Calculated properties

DFT-PBE run on M'-YTaO4 (space group P2/c) finished: volume of the conventional unit cell (12 atoms) = 150.9 Å³
MACE-MPA-0 (machine-learned potential) run on trigonal CSn (space group P3m1) finished: volume of the conventional unit cell (Z = 5) = 161.6 Å³
DFT-r2SCAN run on cubic Ag2CrO4 (space group Fd-3m) finished: volume of the conventional unit cell = 726.3 Å³, number of formula units Z = 8
r2SCAN+U+rVV10 run on monoclinic I6MnV (space group C2/m) finished: volume of the conventional unit cell (16 atoms) = 566.7 Å³
PET-MAD-S 1.6+D3(BJ) (machine-learned potential) run on triclinic C6H8I4Hg2N2 (space group P-1) finished: volume of the conventional unit cell = 390.2 Å³, number of atoms in the cell = 22, volume per atom = 17.74 Å³
DFT-r2SCAN run on cubic As4Ga3Mn (space group P-43m) finished: volume of the conventional unit cell (8 atoms) = 183.6 Å³
DFT-HSE06 run on trigonal Bi2CaMg2 (space group P-3m1) finished: volume of the conventional unit cell (5 atoms) = 150.7 Å³
DFT-HSE06 run on Ti2CoNi3Al10 (space group Amm2) finished: volume of the conventional unit cell = 434.4 Å³, number of atoms in the cell = 32, volume per atom = 13.58 Å³
DFT-PBEsol run on cubic PbZrO3 (space group Pm-3m) finished: volume of the conventional unit cell = 70.63 Å³, number of atoms in the cell = 5
r2SCAN+D4 run on monoclinic N2Sr3 (space group C2/m) finished: volume of the conventional unit cell = 632.3 Å³, number of formula units Z = 6
DFT-HSE06 run on cubic SnZr3 (space group Pm-3m) finished: volume of the conventional unit cell (Z = 1) = 88.71 Å³
r2SCAN+rVV10 run on trigonal S (space group P3_221) finished: volume of the conventional unit cell (3 atoms) = 74.23 Å³
DFT-PBE run on orthorhombic ordered LaAlSe0.5S2.5 (space group Pmc2_1) finished: volume of the conventional unit cell (20 atoms) = 428.8 Å³, volume per atom = 21.44 Å³
DFT-r2SCAN run on KNbO3 (space group P4mm) finished: volume of the conventional unit cell = 64.90 Å³, number of formula units Z = 1
DFT-PBE run on Co3In6Al4 (space group P63/mmc) finished: volume of the conventional unit cell (26 atoms) = 458.6 Å³
r2SCAN+rVV10 run on trigonal ordered Hg0.6Cd0.4Te (space group P3_221) finished: volume of the conventional unit cell (30 atoms) = 924.6 Å³